Computed values

compound, symmetry, case, measured, theory, remark, result
Lu2NiSn6, Cmmm, no spin, -, r²SCAN+rVV10, -, heat of formation -0.44 eV atom⁻¹
Cs2Pb3S4, C2/c, -, -, r²SCAN+rVV10, -, heat of formation -0.90 eV atom⁻¹
Pa4N6S, R-3m, -, -, r2SCAN meta-GGA, -, ε_∞ 10.33; lowest Γ-point optical vibrational wavenumber 68 cm⁻¹; highest Γ-point phonon frequency including LO–TO splitting 737 cm⁻¹
ZnGeN2, R-3m, -, -, PET-MAD-S 1.6+D3(BJ) (machine-learned potential), -, "elastic modulus C44 68.32 GPa; Poisson's ratio (Hill) 0.288; speed of sound (longitudinal, polycrystalline) 7.126 km s⁻¹; polycrystalline shear wave velocity 3.888 km s⁻¹; Debye temperature from elastic constants 612.3 K"
Nb2Mo3, R-3m, -, -, r2SCAN meta-GGA, -, minimum optical phonon frequency ω_min at the Γ point (imaginary modes negative) 200.0 cm⁻¹
Ra2LaSbO6, Fm-3m, -, -, r2SCAN meta-GGA, -, ρ 8.05 g/cm3; cohesive energy 5.46 eV atom⁻¹
Sc2Se2Te, -, sheet, -, GLLB-SC, -, directionally averaged hole effective mass (harmonic mean) 0.363 mₑ
NaMgGa4, P-6m2, -, -, r2SCAN meta-GGA, -, volume per atom 19.0 Å^3/atom
TaI3Br2, P-62c, -, -, optB86b-vdW, -, calculated minimum vertical gap between the valence and conduction bands 1.84 eV
Re2RhAl2, I4/mmm, without spin polarization, -, r2SCAN meta-GGA, -, bulk modulus 253 GPa
CuSbTeSe, P3m1, -, -, HSE06+D3, -, calculated minimum vertical gap between the valence and conduction bands 1.18 eV; ρ 6.57 g/cm3; energy relative to competing phases 51 meV per atom
KLi2Be3P3, P21/m, -, -, r2SCAN meta-GGA, -, ρ 1.82 g/cm3; energy relative to competing phases 28 meV per atom; cohesive energy 3.45 eV atom⁻¹
scheelite-type lead molybdenum oxide, -, -, -, r2SCAN meta-GGA, -, mode-averaged longitudinal polar-optical phonon energy 37 meV
KNaV2O6, C2, -, -, r2SCAN meta-GGA, -, ρ 2.78 g/cm3; energy relative to competing phases 33 meV per atom; cohesive energy 5.33 eV atom⁻¹
KCu2TaS4, Ama2, -, -, r²SCAN+rVV10, -, calculated band gap 2.17 eV
Cs2AgScF6, P4/mmm, -, -, r2SCAN meta-GGA, -, calculated band gap 2.93 eV
Ba2LuSbO6, Fm-3m, -, -, r2SCAN meta-GGA, -, low-frequency dielectric constant 20.3
zinc blende boron monophosphide, -, under biaxial strain of +3% in the (001) plane, "unstrained BP (F-43m): refractive index 3.34 (at 458 nm, 298 K, Brewster angle); unstrained BP (zinc-blende, F-43m): electronic permittivity 8.2", DFT (PBEsol), -, "minimum optical phonon frequency ω_min at the Γ point (imaginary modes negative) 771.2 cm⁻¹; average high-frequency dielectric constant 9.380; n_avg (long-wavelength limit, mean over directions) 3.063; extraordinary minus ordinary refractive index -0.111"
3C-SiC, F-43m, -2% uniaxial strain along [110], "unstrained SiC (zincblende, F-43m): electron mass 0.31 m_e", DFT (PBE), -, m_e* 0.29 mₑ
Ba2Cu2I, P-6m2, -, -, r²SCAN+rVV10, -, volume per atom 31.9 Å^3/atom
Al2SeS2, C2/m, -, -, HSE06 hybrid DFT, -, volume per atom 19.8 Å^3/atom
Ni2CdIn8, Cmmm, -, -, "r²SCAN, for the best-conducting or the mean polarisation", above a zero of ε1 at 0.70 eV that is too damped to count, lowest plasmon excitation energy (polarization-averaged or polarized along the best-conducting direction) 11.58 eV
Sc4As3P, Pm-3m, -, -, PET-OMAD-S (machine-learned potential), -, bulk modulus 93 GPa
B3O4F, Pna21, -, -, r2SCAN meta-GGA, -, heat of formation -2.60 eV atom⁻¹
B1 tantalum(IV) carbide, -, under biaxial strain of +1.6% in the (001) plane, -, DFT (PBEsol), -, "ρλ figure of merit for basal-plane transport 7.058 10⁻¹⁶ Ω m²; (ρλ)_c 6.982 10⁻¹⁶ Ω m²; strain energy E_s 14.04 meV per atom; average in-plane normal stress (+ tensile, − compressive) 12.45 GPa"
ScMgMo2C4, R-3m, -, -, "a learned potential, which relaxed it where DFT didn't", -, average atomic volume at the MLIP-relaxed geometry 10.81 Å^3/atom; formation energy from geometry optimization with a machine learning interatomic potential alone -0.060 eV atom⁻¹; MLIP hull distance at the MLIP-optimized geometry 224 meV per atom
Ni2FeSbO6, R-3, -, -, r²SCAN+U, -, magnetic moment 0.00 Bohr magnetons per atom
Pt2SSe2Te, P3m1, "sheet, 1L", -, vdW-DF-cx, doubtful: the gap is so narrow that the bands may be crossed or inverted, calculated smallest valence-to-conduction band gap at the same k-point 0.720 eV
BiSbCl6, Fddd, -, -, r²SCAN+rVV10, -, ρ 3.91 g/cm3; energy relative to competing phases 70 meV per atom; cohesive energy 2.74 eV atom⁻¹
B2 GaRu, Pm-3m, -, -, PET-OMAD-S (machine-learned potential), without LO-TO splitting, top zone-centre optical mode 221 cm⁻¹
K4I3Cl, Pm-3m, -, -, PET-OMAD-S (machine-learned potential), -, heat of formation -1.65 eV atom⁻¹
wurtzite zinc monoxide, -, "+2% [0001] uniaxial strain, lateral dimensions fixed", unstrained ZnO (P63mc): band gap 3.2 eV (300 K), PBEsol+D3, -, calculated band gap 0.89 eV